Simulation summary

At the PBEsol+DMFT level, a Pt$_{\mathrm{Fe}}$ center (site 1 of 3) in Co$_{3}$Fe$_{3}$Mn in Fmm2, No. 42 (doped with 16.7% platinum) shows a largest local d moment surviving at long times in the paramagnet of 2.213 μB and a maximum instantaneous local moment of a d shell of 2.746 μB.